DFT results

NbI2Br3 (P63/mmc)
functional: optB86b-vdW
volume per atom: 40.7 Å³ per atom

FeNiP$_4$ (P2$_1$)
functional: DFT-PBE
volume per atom: 13.4 Å³ per atom

In$_3$TaSe$_2$ (P$\bar{6}$m2)
functional: DFT-PBEsol
volume per atom: 23.8 Å³ per atom

Li3ZnGa6 (R-3m)
functional: DFT-r2SCAN
volume per atom: 17.3 Å³ per atom

Cs$_3$VCl$_2$F$_4$ (P4/mmm)
functional: r2SCAN+U
volume per atom: 23.7 Å³ per atom

LiEu$_2$CuSb$_2$ (Pmmn)
functional: DFT-r2SCAN
volume per atom: 25.4 Å³ per atom

wurtz-stannite Ag$_2$CdGeS$_4$
functional: r2SCAN+rVV10
volume per atom: 22.6 Å³ per atom

BiCd$_2$O$_2$(AsO$_4$) (Cmc2$_1$)
functional: DFT-HSE06
volume per atom: 14.6 Å³ per atom